Calculated properties

Compound & Space group & System & Method & Remark & Result \\
\hline
AgSb2Te4 & R-3m & - & r2SCAN+D4 & - & interlayer sliding barrier 1.57 meV Å⁻² \\
ordered Cs0.5Rb2.5CO3F & Pm & - & DFT (LDA) & - & electron effective mass m* 0.53 m₀ \\
Ni2CoTeO6 & R3 & - & r2SCAN+U & - & band-gap shift per unit pressure 15.4 meV/GPa; calculated dE_g/d ln V -2.70 eV; calculated direct-gap volume deformation potential a_V -2.54 eV; logarithmic derivative of the magnetic moment with respect to volume 0.04; incompressibility K 176 GPa \\
AlFe8NbHf2 & R3m & - & DFT-r2SCAN & - & Al 3p orbital occupancy per atom 2.6; DOS-weighted average of E − E_F over occupied Al 3p states -3.43 eV \\
ordered BaZr0.5Ti0.5O3 & Fm-3m & Mn_Zr, growth conditions most conducive to defect formation & r2SCAN with HSE06 band edges & further charges may be stable & defect formation energy ΔH_D,q (q = +1, E_F = E_V) -0.14 eV; defect formation energy ΔH_D,q (q = -1, E_F = E_V) 3.17 eV; defect formation energy ΔH_D,q (q = -2, E_F = E_V) 5.51 eV \\
MoInO4 & P-3m1 & - & r2SCAN+U & - & In 5s orbital occupancy per atom 1.2; centroid of the occupied In 5s PDOS (E_VBM = 0) -1.90 eV; In 5p orbital occupancy per atom 0.5; centroid of the occupied In 5p PDOS (E_VBM = 0) -4.21 eV; Mo 4d orbital occupancy per atom 3.4; centroid of the occupied Mo 4d PDOS (E_VBM = 0) -4.45 eV \\
Hf3Pd4Bi4 & I-42m & - & DFT-HSE06 & - & calculated band gap 0.35 eV \\
Sc4GeTe2S & P2/m & - & DFT-r2SCAN & - & reflectance at 450 nm 33 %; reflectance at 550 nm 36 %; reflectance at 633 nm 39 %; reflectance at 650 nm 40 % \\
PbTi2Sr3O9 & P-3m1 & - & DFT-PBEsol & without LO-TO splitting & maximum zone-center phonon frequency (no LO-TO splitting) 799 cm-1 \\
SrB2S4 & P21/c & Si on B's site, site 4e at 0.47 0.58 0.57 & DD-RSH-CAM & - & transition level (+/−) above E_v 2.89 eV; transition level (+/−) below E_c 1.59 eV \\
TiScSb & I4/mmm & - & DFT-r2SCAN & - & DOS at the Fermi level 0.67 per eV per atom \\
ordered CdTe0.5S0.5 & R3m & - & r2SCAN+rVV10 and r2SCAN & signs depend on the cell's orientation & e15 coefficient -0.09 C/m²; e22 coefficient -0.13 C/m²; e31 coefficient -0.03 C/m²; e33 coefficient 0.30 C/m² \\